ScYN2 in Pmmn was studied in r2SCAN, where its minimum optical phonon frequency ω_min at the Γ point (imaginary modes negative) equals 120.6 cm-1, its mean κ_lat (T = 300 K) equals 10.19 W/(m·K) and its average lattice thermal conductivity of the isotopically pure crystal at room temperature equals 10.19 W/(m·K).
Within PBEsol, In4Al2As3Sb3 in P3m1 (on the lattice of In4Ga2As3Sb3) is found to have a minimum optical phonon frequency ω_min at the Γ point (imaginary modes negative) of 24.50 cm-1.
Au3Ge in I4/mmm was studied in PBEsol, where its minimum optical phonon frequency ω_min at the Γ point (imaginary modes negative) equals 60.16 cm-1.
Within HSE06, Nb3WO8 in Pm-3m (+2.4% uniaxial strain along [111], other dimensions held) is found to have a minimum optical phonon frequency ω_min at the Γ point (imaginary modes negative) of -457.8 cm-1.